Calculated properties

Calculations on the (10-1) surface of ZnC4N2S4O8F12 (P21/c) (ending in F (out of OF) over F (out of NF), C, F, O, SF, O, N (out of NF), CF, O (out of OF), F, O, S, Zn, S, O, F, OF, CF, NF, C, O, F, SF, O, O, SF, F, O, C, NF, CF, OF and F) with r2SCAN+rVV10 yield a surface relaxation Δz of the outer F atoms (relative to the slab center, outward positive) of -0.06 angstrom.
Calculations on the (001) facet of orthorhombic BaLu2O4 (Pnma) (O termination above BaO) with r2SCAN yield a surface relaxation Δz of the outer O atoms (relative to the slab center, outward positive) of -0.24 angstrom.
With r2SCAN, we obtain for the (110) facet of beta-SnWO4 (SnO termination above O) a surface relaxation Δz of the outer Sn atoms (relative to the slab center, outward positive) of -0.06 angstrom and a surface relaxation Δz of the outer O atoms (relative to the slab center, outward positive) of -0.19 angstrom.
With r2SCAN, we obtain for the (101) facet of tetragonal TmPO4 (I4_1/amd) (Tm termination above 2 O) a surface relaxation Δz of the outer Tm atoms (relative to the slab center, outward positive) of -0.30 angstrom.
With r2SCAN, we obtain for the (110) surface of HfSiO4 (I41/amd) (ending in 2 O over HfSi) a surface relaxation Δz of the outer O atoms (relative to the slab center, outward positive) of 0.07 angstrom.
Calculations on the (010) facet of orthorhombic ZrTi2N (Cmmm) (Ti termination above ZrN) with r2SCAN yield a surface relaxation Δz of the outer Ti atoms (relative to the slab center, outward positive) of -0.05 angstrom.
Calculations on the (011) surface of CuTi(PO4)2 (P21/m) (ending in half a plane of O over Cu, half a plane of O and P) with r2SCAN yield a surface relaxation Δz of the outer O atoms (relative to the slab center, outward positive) of -0.53 angstrom.
With r2SCAN+rVV10, we obtain for the (111) facet of rock-salt SnSe (Fm-3m) (a half layer of Sn termination above Se) a surface relaxation Δz of the outer Sn atoms (relative to the slab center, outward positive) of -0.28 angstrom.
Calculations on the (010) facet of triclinic Ca4GeN4 (P-1) (Ca termination above Ca and N) with r2SCAN (remark: The ionisation energy lies outside the usual range, so it may be wrong) yield a surface relaxation Δz of the outer Ca atoms (relative to the slab center, outward positive) of -0.56 angstrom.
With r2SCAN, we obtain for the (111) facet of cubic Mg2RuH6 (Fm-3m) (MgH3 termination above Ru) a surface relaxation Δz of the outer Mg atoms (relative to the slab center, outward positive) of -0.29 angstrom and a surface relaxation Δz of the outer H atoms (relative to the slab center, outward positive) of 0.11 angstrom.
Calculations on the (0001) facet of hexagonal HfMn2 (P6_3/mmc) (a half layer of Mn termination above Hf) with r2SCAN yield a surface relaxation Δz of the outer Mn atoms (relative to the slab center, outward positive) of -0.07 angstrom.
Calculations on the (001) facet of monoclinic Sr2Bi2O5 (P2_1/m) (Bi termination above 2 O) with r2SCAN yield a surface relaxation Δz of the outer Bi atoms (relative to the slab center, outward positive) of 0.01 angstrom.